Computed values

When cubic K$_2$CuInCl$_6$ in Fm-3m is calculated with r²SCAN+rVV10, the density ρ is 3.15 g/cc, the energy relative to competing phases is 36 meV per atom and the atomisation energy per atom is 3.28 eV atom⁻¹.
When monoclinic Al(CO$_3$)(OH) in Cc is calculated with HSE06, the calculated direct gap E$_g$^dir is 7.32 eV.
When Hf3ZrN4 in P-6m2 is calculated with optB88-vdW, the DOS within ~0.2 eV of E$_F$ is 0.273 states/eV per atom.
We ran GGA-PBE on CsCaInSe3 in Cmcm and found that its density ρ is 4.16 g/cc, its energy relative to competing phases is 37 meV per atom and its atomisation energy per atom is 3.41 eV atom⁻¹.
We ran RPBE on hexagonal IrAl$_3$ in P6$_3$/mmc and found that its cell volume per atom is 15.8 Å^3/atom.
We ran GFN1-xTB (tight binding) on InGaN2 in P3m1 (-1.2% biaxial strain in the (0001) plane) and found that its cell volume per atom is 14.7 Å^3/atom.
When Ta2Si in Ibam (under -1% of biaxial strain in the (100) plane) is calculated with LDA, the unit-cell edge length a is 6.032 Å, the b is 6.152 Å and the length of lattice vector c is 4.959 Å.
We ran r²SCAN on monoclinic Na$_2$CO$_3$ in Cc and found that its density ρ is 2.61 g/cc, its energy relative to competing phases is -236 meV per atom and its atomisation energy per atom is 4.93 eV atom⁻¹. When Na2CO3 (C2/m) is measured, the cohesive energy is 2809.5 kJ/mol (enthalpy of atomisation at 298.15 K). When Na2CO3 (monoclinic, C2/m) is measured, the density is 2.533 g/cm³ (293 K).
When VCl2 in Pbcn is calculated with r²SCAN, the density ρ is 3.27 g/cc and the atomisation energy per atom is 4.09 eV atom⁻¹. Experimentally, VCl2 (P-3m1) has a cohesive energy of 3.98 eV per atom (heats of formation). Experimentally, VCl2 (hexagonal, P-3m1) has a density of 3.09 g/cm³.
We ran r²SCAN on trigonal BeZn$_3$S$_4$ in P3m1 and found that its calculated smallest direct gap is 3.292 eV.
We ran r²SCAN+D3(BJ) on trigonal CdZn$_2$S$_3$ in P3m1 and found that its heat of formation is -0.95 eV atom⁻¹.
We ran MS2 on tetragonal ordered Cd$_{0.5}$Hg$_{0.5}$S in P-4m2 and found that its harmonic mean of the directional hole effective masses is 0.177 m_0.